Ca<sub>2</sub>GaSi<sub>3</sub> in Imm2 was studied in r2SCAN, where its reflectivity at 450 nm equals 40 %, its reflectivity at 550 nm equals 39 %, its reflectivity at 633 nm equals 46 % and its reflectivity at 650 nm equals 48 %.

Within r2SCAN, NbV<sub>3</sub>Mo in C2/m is found to have a magnetic moment per atom of 0.1 μB per atom.

Within r2SCAN on a learned potential's paths, migration of the Fe vacancy in CuAl2-type FeGe<sub>2</sub> (path: the easiest) is found to have a diffusion barrier of 1.67 eV.

Within r2SCAN, Ca<sub>2</sub>ZnO<sub>3</sub> in Cc is found to have a ΔE<sub>f</sub> of -2.5 eV per atom.

Interstitial H in KBi4F13 in I-4 was studied in DD-RSH-CAM, where its (+/−) level relative to the valence band maximum equals 6.23 eV and its (+/−) level's depth below the conduction band minimum equals 2.42 eV.

Experiment gives ZnCO3 (R-3c) a formation enthalpy of -194.2 kcal/mol (precipitated). smithsonite (ZnCO3) in R-3c was studied in RPBE, where its ΔE<sub>f</sub> equals -1.3 eV per atom.

Substitutional Te on the Po site in Sr<sub>2</sub>MgPoO<sub>6</sub> in C2/m (site fraction 1/4) was studied in HSE06 (remark: doubtful: the cell isn't fully relaxed), where its substitution energy E<sub>sub</sub> equals -2.6 eV.

Within r2SCAN, TaIr4Al3 in P4/mmm is found to have a reflectivity at 450 nm of 41 %, a reflectivity at 550 nm of 52 %, a reflectivity at 633 nm of 50 % and a reflectivity at 650 nm of 50 %.

a BeO (10-10)/BaS (100) stack, coincidence cell 2 was studied in r2SCAN+rVV10, where its interfacial work of separation equals 1.04 J/m², its shortest nearest-neighbor distance across the interface equals 2.32 Å and its dipole potential step across the interface equals 1.27 eV.

Within r2SCAN with HSE06 band edges, substitutional K on the Ba site in BaBiBS<sub>4</sub> in C2/m (in the growth limit that most favours this defect) (remark: further charges may be stable) is found to have a defect formation enthalpy with the Fermi energy at midgap of -0.10 eV.

Within r2SCAN with hybrid band edges, GaN with an Al<sub>0.8</sub>Si<sub>0.2</sub>O<sub>1.16</sub>N<sub>0.29</sub> overlayer (remark: a learned potential made the glass) is found to have a valence band offset (barrier for holes from GaN into Al<sub>0.8</sub>Si<sub>0.2</sub>O<sub>1.16</sub>N<sub>0.29</sub>) of 0.361 eV.

Within HSE06, ScInSe<sub>2</sub> in P6<sub>3</sub>/mmc (under biaxial strain of +2% in the (0001) plane) is found to have an out-of-plane strain normal to (0001) of -1.121 %.